Computed values

Calculations on Ca₂Rh₃IrSb₄ (P4̄m2, tetragonal) with r2SCAN meta-GGA (remark: metallic, and in good metals electrons carry most of the heat) yield a longitudinal wave speed c_L of 4.10 km s⁻¹, a transverse sound velocity of 1.77 km s⁻¹, a Debye sound velocity v_D of 2.00 km s⁻¹, a θ_Debye of 215 K and a κ_min of 0.56 W/(m·K).